DFT results

Sc2AlGaN4 (R3m) was studied in PET-OMat-S (machine-learned potential), where its unit cell volume (hexagonal axes) equals 247.7 Å³ and its number of formula units Z equals 3.
HgTlF6 (P-1) was studied in rev-vdW-DF2, where its unit cell volume equals 126.3 Å³ and its number of atoms in the cell equals 8.
antifluorite Li2S (Fm-3m) was studied in LDA, where its unit cell volume equals 174.6 Å³ and its number of formula units Z equals 4.
Within HSE06, RbPbIO6 (P6322) is found to have a unit cell volume of 323.5 Å³, a number of formula units Z of 2 and a volume per atom of 17.97 Å³.